Calculated properties

Ti3InN (space group Cmcm)
functional: DFT (r2SCAN)
density of electronic states at ε_F: 0.66 per eV per atom